First-principles data

When Rh₄NiPt₅ (space group P3m1, No. 156) is calculated with r²SCAN, the mean atomic volume is 15 A^3/atom. When YbCuAl₂ (space group R3̄m, No. 166) is calculated with r²SCAN, the average atomic basin volume of ytterbium from Bader analysis is 16.7 Å³, the average atomic basin volume of copper from Bader analysis is 21.5 Å³ and the average atomic basin volume of aluminum from Bader analysis is 16.4 Å³. When antisite copper on the potassium sublattice in KCu₂NbSe₄ (space group Ama2, No. 40) is calculated with HSE06, the ε(0/−) − Ev is 2.19 eV and the Ec − ε(0/−) is 0.02 eV. When Ag₂CdGeTeSe₃ (space group Cm, No. 8) is calculated with r²SCAN with spin–orbit coupling (remark: The undoped crystal's own electrons and holes change the coefficient by 10 μV/K or more up to 10¹⁸ per cm³ at 300 K, up to 10¹⁹ at 600 K and up to 10²⁰ at 900 K, and the second set's often at heavier doping and lower temperature too. Those values, of which some even have their sign reversed, hang on the gap, and on giving electrons and holes the same relaxation time. r2SCAN usually makes a gap too narrow. HSE06 gives these bands a gap of 0.65 eV), the ratio of electrical conductivity to relaxation time at 300 K without doping is 0.042 ×10¹⁸ per Ω m s, the ratio of electrical conductivity to relaxation time at 600 K without doping is 0.57 ×10¹⁸ per Ω m s and the ratio of electrical conductivity to relaxation time at 900 K without doping is 1.6 ×10¹⁸ per Ω m s.